Simulation summary

HSE06 + SOC predicts that electron transport in triclinic SrH₄P₂O₆ in P1̄ has a S (300 K, doping 1e+18 cm⁻³) of -684 μV/K, a S (300 K, doping 1e+19 cm⁻³) of -486 μV/K, a S (300 K, doping 1e+20 cm⁻³) of -292 μV/K and a S (300 K, doping 1e+21 cm⁻³) of -121 μV/K.